DFT results

With r2SCAN+rVV10, we obtain for Br$_{4}$SrZn (I4$_{1}$/a) a m$_{e}$* in the ab plane of 0.33 m0 and an electron effective mass along [001] of 0.42 m0.